r²SCANh gives LiMg23MnMo7N32 [Cm] a calculated Eg (with SOC) of 2.26 eV, a crystallographic density Dx of 3.59 g/cm^3 and an energy relative to competing phases of 49 meV/atom.
HSE06 gives Y2TeSe [P63/mmc] a calculated Eg (with SOC) of 0.00 eV.
r²SCAN+rVV10 gives Sb3Te [Cmcm] a calculated Eg (with SOC) of 0.00 eV.
r2SCAN predicts that EuOsRhB2 [F222] has a calculated Eg (with SOC) of 0.00 eV.
r²SCAN+rVV10 predicts that AgCoTe2 [R-3m] has a calculated Eg (with SOC) of 0.00 eV.
r2SCAN predicts that TaMnPt2 [Pmmm] has a calculated Eg (with SOC) of 0.00 eV.